1. tetragonal Al3Mn2 (I4/mmm): r²SCAN ΔHf -0.26 eV/atom; vs observed: Al3Mn2 (phase not stated): formation enthalpy = -15.3 kcal/mol (298 K)
2. tetragonal Cu2SrGe2 (I4/mmm): r2SCAN+rVV10 K0 84 GPa